First-principles data

Compound & Symmetry & Case & Theory & Remark & Result \\
\hline
MgFeCrO$_4$ & #74 & - & r2SCAN+U & - & elastic constant C$_{11}$ 300 GPa; elastic constant C$_{12}$ 95.5 GPa; elastic constant C$_{13}$ 144 GPa; elastic constant C$_{22}$ 309 GPa; elastic constant C$_{23}$ 144 GPa; elastic constant C$_{33}$ 242 GPa \\
SnGeSi$_8$ & #8 & - & DFT (LDA) & - & formation energy 0.05 eV atom⁻¹ \\
zinc blende cadmium monosulfide & #216 & - & DFT-r2SCAN & - & hydrostatic piezoelectric charge coefficient 0.0 pC/N; max. piezoelectric shear coefficient d$_{shear}$ 11.4 pC/N; k²_max (thickness-shear mode) 4.0 %; clamped-film sensing figure of merit 4.0 GV/m \\
Zr$_6$Fe$_5$Co & #71 & - & DFT-r2SCAN & - & volume per atom 16.2 Å3/atom \\
V4IBr7 & P3m1 & - & DD-r2SCANH & not the ground state & max. atomic spin moment m$_s$ 2.745 μB \\
calcium scandium oxide & #227 & - & DFT-PBEsol & - & lowest optical-branch frequency at the BZ center (negative for an imaginary mode) 152.4 cm⁻¹; average high-frequency dielectric constant 4.114; n$_∞$ (orientational average) 2.028; birefringence n$_∥$ − n$_⊥$ relative to the optic axis 0.000 \\
LaAsS & #62 & - & DFT-r2SCAN & - & lattice vibrational free energy at 50 K 29 meV/atom; lattice vibrational free energy at 100 K 25 meV/atom; lattice vibrational free energy at 200 K 6 meV/atom; lattice vibrational free energy at 298 K -24 meV/atom; lattice vibrational free energy at 600 K -161 meV/atom; lattice vibrational free energy at 1000 K -401 meV/atom \\
RhCu3Al6 & P3m1 & In substituting for Al (site 1 of 6), 1 in 18 & r2SCAN+SOC & - & density of states N(E) averaged over approximately E$_F$ ± 0.4 eV 0.180 states/eV per atom \\
Ag2HgGeTe2S2 & C2 & Ge vacancy, in the growth that favours it most & r2SCAN+rVV10 with HSE06 band edges & - & ΔH$_f$ (E$_F$ = E$_{VBM}$ + E$_g$/2) 1.65 eV \\
kesterite-type Ag$_2$ZnGeSe$_4$ & - & Cl$_{\mathrm{Se}}$ defect, site fraction 1/16 & AM05 & doubtful: it includes the strain energy of another functional's geometry & substitutional energy 0.11 eV \\
TaAsO$_4$ & #52 & - & DFT-r2SCAN & - & conduction-band effective mass along a 0.88 m₀; electron mass parallel to the c-axis 1.1 m₀; electron effective mass along b 1.5 m₀ \\
Pd$_2$Pt$_2$Cu & #166 & - & DFT-r2SCAN & - & abs(C$_Q$) for Cu 1.55 MHz; frequency of the uppermost Cu NQR line 0.777 MHz \\
Fr$_2$K(CO$_3$)$_2$ & #12 & - & DFT-r2SCAN & - & R(450 nm) 5 %; R(550 nm) 3 %; R(633 nm) 7 %; R(650 nm) 8 % \\
Pb$_2$Ti$_3$O$_8$ & #12 & - & r2SCAN+rVV10 & - & self-trapping energy E$_{ST}$ for electrons 0.34 eV; self-trapped electron level depth 0.98 eV \\
Ca3CdON2 & P4/mmm, #123 & - & DFT-r2SCAN & - & convex hull distance ΔE$_{hull}$ 15 meV/atom; cohesion energy 4.22 eV atom⁻¹; mass density 4.08 g/cm3 \\
CrB-type NbB & Cmcm & +2.25% biaxial strain in the (001) plane & DFT-r2SCAN & - & power reflection coefficient at 589 nm 51.85 %; n at 589 nm 3.194; extinction coefficient at 589 nm 2.991; n at 193 nm 1.943; extinction coefficient at 193 nm 2.298 \\